gamma-P3N5 (Imm2), electrons / r²SCAN + spin-orbit coupling / Seebeck coefficient at 300 K (doping 1e+18 per cm³): -601 μV/K / Seebeck coefficient at 300 K (doping 1e+19 per cm³): -403 μV/K / Seebeck coefficient at 300 K (doping 1e+20 per cm³): -209 μV/K / Seebeck coefficient at 300 K (doping 1e+21 per cm³): -52 μV/K
LaLu2ScTe6 (Cmc21, no. 36) / r2SCAN / density: 6.34 g/cm³ / energy above competing phases: 67 meV/atom / cohesive energy: 4.57 eV/atom
In4BSb5 (Imm2) / r2SCAN / lowest optical phonon at the zone centre (negative if imaginary): 35.91 cm⁻¹
Fm-3m platinum (100)/P-3m1 dititanium oxide (01-11) junction / r²SCAN+rVV10 / work of separation: 5.22 J/m² / shortest distance across: 2.35 Å / contact potential: 2.21 eV
Cu2P2Th (P-3m1, no. 164) / r2SCAN / bulk over shear modulus: 2.72 / longitudinal sound speed: 4.75 km/s / transverse sound speed: 2.36 km/s / mean sound speed: 2.65 km/s / Debye temperature: 300 K / minimum lattice thermal conductivity: 0.76 W/(m K)
Pnnm ruthenium diphosphide (010)/P-6c2 BaTiSi3O9 (11-20) junction / r²SCAN+rVV10 with HSE06 band edges / valence offset (film less substrate): 2.93 eV / conduction offset (film less substrate): -1.09 eV
Be2PN3 (Cmc21), Mn on Be's site / HSE06 / transition level above valence band (+2/+1): 0.41 eV / transition level below conduction band (+2/+1): 5.92 eV / transition level above valence band (+1/0): 1.86 eV / transition level below conduction band (+1/0): 4.47 eV / transition level above valence band (0/-1): 5.48 eV / transition level below conduction band (0/-1): 0.85 eV
Mg2Pt5Rh (Pbam, no. 55) / r2SCAN / colour CIELAB (L*): 86 / colour CIELAB (a*): 0.00 / colour CIELAB (b*): 2 / colour CIELAB (C*): 2